HSE06 run on FeHfBr6 (C2/c) finished: maximum absolute local magnetic moment on Fe (atomic-sphere integration) = 3.64 μ_B
PET-OMat-S (machine-learned potential) run on Cd2Hg4S3Se3 (P3m1) finished: volume = 28.6 Å³ per atom
r2SCAN+U run on LiNiInF6 (No. 102) finished: E_above_hull = 8 meV/atom, crystallographic density Dx = 4.62 g cm⁻³
PBE0 run on BN (F-43m), C on B's site next to C on B's site (remark: some electrons of C_B–C_B(-4) may be the host's own; C_B–C_B(-4) may not be converged) finished: (-4/0) defect level above the top of the valence band = 5.93 eV
r2SCAN run on PbZrO3 (R-3c) finished: avg. Bader vol. (Pb) = 20.4 Å³, avg. Bader vol. (Zr) = 9.9 Å³, avg. Bader vol. (O) = 13.5 Å³
r2SCAN+rVV10 run on Rb3Np3TiS8 (No. 166) finished: net spin moment = 0.00 μB/atom
HSE06 run on CrZrTiO6 (P42nm) finished: maximum absolute local magnetic moment on Cr (atomic-sphere integration) = 1.74 μ_B
r2SCAN+rVV10 run on TlBSe4 (No. 15) finished: volume = 26.1 Å³ per atom
r2SCAN run on WCr2Pt8 (No. 71) finished: number of electrons in occupied 5d states per W atom = 4.8, tungsten 5d band centre (filled states only, Fermi level at zero) = -3.85 eV, number of electrons in occupied 3d states per Cr atom = 4.8, chromium 3d band centre (filled states only, Fermi level at zero) = -1.95 eV, number of electrons in occupied 5d states per Pt atom = 8.9, platinum 5d band centre (filled states only, Fermi level at zero) = -3.69 eV
r2SCAN run on ZrGa (No. 141) finished: F_vib(50 K) = 31 meV/atom, F_vib(100 K) = 28 meV/atom, F_vib(200 K) = 10 meV/atom, F_vib(298 K) = -18 meV/atom, F_vib(600 K) = -148 meV/atom, F_vib(1000 K) = -380 meV/atom
r2SCAN run on MnInCr4S8 (No. 216), at 600 K finished: median MFP of heat-carrying phonons = 60 nm, thermal-conductivity-weighted median phonon group velocity = 2.9 km/s, median relaxation time of heat-carrying phonons = 16 ps
r2SCAN run on La4PtS7 (No. 12) finished: ratio of bulk modulus to shear modulus = 2.69, longitudinal speed of sound = 4.30 km/s, shear-wave speed cs = 2.14 km/s, average sound velocity = 2.40 km/s, Debye temperature = 245 K, theoretical minimum κL = 0.56 W/m·K
the study of adsorption in HSE06+D4 (starting from r2SCAN's structures) run on Na2CuP (Cmcm), (100) surface (remark: at this coverage) finished: hydrogen adsorption energy E_ads at the HSE06-D4 level = 0.83 eV
r2SCAN run on beta-Ga2O3 (C2/m), F on O's site next to a vacancy of O finished: complex binding energy for (F_O–Vac_O)^{•••} from F_O^{•} + Vac_O^{••} (isolated defects minus complex) = -0.65 eV, complex binding energy for (F_O–Vac_O)^{•} from F_O^{•} + Vac_O^{×} (isolated defects minus complex) = 0.33 eV
HSE06 run on Ba3ScIrO6 (R-3c) finished: calculated smallest direct band-gap energy Eg,dir = 3.55 eV, calculated fundamental gap including spin–orbit effects = 3.38 eV, calculated min. direct gap (incl. SOC) = 3.44 eV
r2SCAN+U run on MnIn2CrO6 (P1) finished: second-order elastic constant C44 = 79.6 GPa, second-order elastic constant C55 = 77.5 GPa, second-order elastic constant C66 = 85.9 GPa, second-order elastic constant C14 = 2.7 GPa, second-order elastic constant C15 = 1.5 GPa, second-order elastic constant C16 = 14.9 GPa
r2SCAN run on SrZn2InSi (No. 107) finished: bulk resistivity at room temperature = 18.4 μΩ-cm
r2SCAN run on AuGaO2 (No. 194), at 300 K finished: κL = 25 W/m·K, phonon thermal conductivity of the isotopically pure crystal = 25 W/m·K, lattice thermal conductivity κL for 100 nm grains = 13 W/m·K, lattice thermal diffusivity αL = 9.0 mm²/s, volumetric specific heat at constant volume = 2.74 MJ/(m³ K), heat-capacity-weighted mean anharmonic linewidth relative to frequency (%) = 1.4
r2SCAN run on MnPdCu14 (No. 38) finished: formation energy = -0.02 eV/atom
r2SCAN run on Hf5ZrN3 (No. 12) finished: shortest Hf–N bond length = 2.22 Å, shortest Zr–N bond length = 2.24 Å
PET-OMat-S (machine-learned potential) run on LaYInZn (No. 216) finished: longitudinal wave speed cL in a polycrystal = 3.651 km/s, transverse wave speed cT in a polycrystalline solid = 1.965 km/s, Debye characteristic temperature from elastic data = 217.2 K
r2SCAN+rVV10 run on a-Bi0.28Ti0.07Te0.65O1.86 (remark: a learned potential made the glass; this method failed its lab check; its conductivities tend to be low) finished: κAF(300 K) = 0.477 W/m·K, 300 K thermal diffusivity = 0.235 mm²/s
PBEsol run on CuAu-I-type PtMn, +1.5% uniaxial strain along [100] finished: crystallographic density Dx = 14.82 g cm⁻³, nearest-neighbor distance averaged over all atoms = 2.679 Å, shortest Pt–X distance (X in the first shell) = 2.679 Å, maximum distance from Pt to its first-shell neighbors = 2.783 Å, mean transverse strain ε_trans = -0.356 %
r2SCAN, from the optical spectrum run on CoSnSi (No. 216) finished: free-carrier plasma frequency ωp = 5.82 eV